DFT results

Within r2SCAN meta-GGA, Zn2SbFe3O8 (R-3m) is found to have a polycrystalline transverse sound velocity of 3.092 km s⁻¹ and a θ_D^el of 461.8 K.
orthorhombic AlHf2Rh6Sc3 (Immm) was studied in SevenNet-l3i5 (machine-learned potential) (remark: doubtful: it relaxed to a cell whose proportions differ from the given one's by over 8%), where its polycrystalline transverse sound velocity equals 1.650 km s⁻¹ and its θ_D^el equals 218.8 K.
Within DFT (PBEsol), MoCu2Al (P63/mmc) is found to have a polycrystalline transverse sound velocity of 2.638 km s⁻¹ and a θ_D^el of 371.2 K.
orthorhombic K2Pd3Se4 (Fmmm) was studied in DFT (PBEsol), where its polycrystalline transverse sound velocity equals 1.250 km s⁻¹ and its θ_D^el equals 143.0 K.
Within Stillinger-Weber (force field), monoclinic CdHg2SeTe3Zn (Cm) is found to have a polycrystalline transverse sound velocity of 1.616 km s⁻¹ and a θ_D^el of 172.0 K.
rhombohedral Al6InP7 (R3m) was studied in DFT (PBEsol), where its polycrystalline transverse sound velocity equals 3.946 km s⁻¹ and its θ_D^el equals 473.6 K.
Within Stillinger-Weber (force field), monoclinic Cd2Hg2S2SeTe (Cm) (Cm atomic arrangement) is found to have a polycrystalline transverse sound velocity of 1.905 km s⁻¹ and a θ_D^el of 209.7 K.
Within DFT (PBEsol), tetragonal CdMnSi (P4/nmm) (remark: not the ground state) is found to have a polycrystalline transverse sound velocity of 2.561 km s⁻¹ and a θ_D^el of 344.6 K.